Calculated properties

cubic HfTaNb2 (Fm-3m); DFT-r2SCAN; number of electrons in occupied 5d states per Hf atom 3.0; hafnium 5d band centre (filled states only, Fermi level at zero) -1.63 eV; number of electrons in occupied 5d states per Ta atom 3.9; tantalum 5d band centre (filled states only, Fermi level at zero) -1.54 eV; number of electrons in occupied 4d states per Nb atom 4.3; niobium 4d band centre (filled states only, Fermi level at zero) -1.59 eV
tetragonal NaAg2SbS4 (I-42m); r2SCAN+rVV10; number of electrons in occupied 4d states per Ag atom 9.8; normalized first moment of the occupied Ag 4d projected density of states about the VBM -2.99 eV; number of electrons in occupied 5s states per Sb atom 1.4; normalized first moment of the occupied Sb 5s projected density of states about the VBM -11.02 eV; number of electrons in occupied 5p states per Sb atom 2.5; number of electrons in occupied 3p states per S atom 4.8
monoclinic CsKCuAs (P2_1/m); r2SCAN+rVV10; number of electrons in occupied 4s states per As atom 1.7; normalized first moment of the occupied As 4s projected density of states about the VBM -10.00 eV; number of electrons in occupied 4p states per As atom 4.6; normalized first moment of the occupied As 4p projected density of states about the VBM -1.75 eV
Fe4RhIr3 (Pmmm); DFT-r2SCAN; number of electrons in occupied 3d states per Fe atom 6.4; iron 3d band centre (filled states only, Fermi level at zero) -4.19 eV; number of electrons in occupied 4d states per Rh atom 8.4; rhodium 4d band centre (filled states only, Fermi level at zero) -3.30 eV; number of electrons in occupied 5d states per Ir atom 8.1; iridium 5d band centre (filled states only, Fermi level at zero) -3.76 eV